Simulation summary

crystal	space group	functional	remark	result
monoclinic VBaAs₂O₈	C2/m	MVS	doubtful: the result may have an error that comes from the set-up or the analysis; other calculations of this phase find no net moment	net magnetic moment 1.00 μB per formula unit
monoclinic HfSrS₄	C2/m	r²SCAN+rVV10	-	total spin moment per formula unit 0.00 μB
triclinic CAsOF₇	P-1	rev-vdW-DF2	-	total magnetic moment 0.00 μB per formula unit
rhombohedral Ag₂Na₂KF₅	R-3m	r²SCAN+U	-	magnetic moment 0.00 μB per formula unit
trigonal NpU₂K₃O₉	P-3m1	r²SCAN+U	-	total magnetic moment 0.00 μB/formula unit
hexagonal antiperovskite Ba₃LiN	-	r²SCAN	the magnetic order is undecided	total spin moment per formula unit 0.59 μB
tetragonal GaZnAgSe₃	I-42d	r²SCAN+rVV10	-	magnetic moment 0.00 μB/formula unit
monoclinic Rb₃BAs₂	C2/c	r²SCAN+rVV10	-	net moment per formula unit 0.00 μB
tetragonal Au₄Nb	I4/mmm	r²SCAN	-	magnetic moment per formula unit 0.00 μB
monoclinic HfLuBO₅	C2/c	r²SCAN	-	magnetic moment per formula unit 0.00 μB
tetragonal NiNb₄P	P4/mcc	r²SCAN+rVV10	-	magnetic moment 0.00 μB per formula unit
Sc3PtAu2Si2Sb	Imm2	r²SCAN	-	total spin moment 0.00 μB/formula unit
orthorhombic Cr₂Nb₂C₃	Cmcm	r²SCAN	-	total spin moment 0.00 μB per formula unit
orthorhombic Pd₈LiSb₂	Immm	r²SCAN	-	total spin moment per formula unit 0.00 μB
monoclinic CoLiAsO₄	P2₁/c	HSE	-	total spin moment 0.00 μB/formula unit
monoclinic V₂OS₃	P2₁/m	r²SCAN+rVV10	the magnetic order is undecided	total magnetic moment 2.01 μB/formula unit
monoclinic Li₂BrO₄Cl	Cm	r²SCAN+rVV10	-	net magnetic moment 0.00 μB/formula unit
monoclinic Ge₂NbOF₇	P2₁	r²SCAN+rVV10	-	total spin moment 0.00 μB per formula unit
MnN	Fm-3m	GGA-PBEsol	other calculations of this phase find no net moment	net moment per formula unit 2.78 μB
orthorhombic FeNdRa₂O₅	Ima2	r²SCAN+U	4f moments left out	net moment per formula unit 0.00 μB
rhombohedral In₂Zn₂S₅	R3m	r²SCAN+rVV10	-	net magnetic moment 0.00 μB/formula unit
cubic Ni₄KSb₁₂	Im-3	r²SCAN	-	total spin moment per formula unit 0.00 μB
tetragonal Pa₂RaS₅	I4/mcm	r²SCAN+rVV10	-	magnetic moment per formula unit 2.0 μB
orthorhombic MnLiCs₂O₄	Cmc2₁	r²SCAN+U	the magnetic order is undecided	total spin moment per formula unit 0.00 μB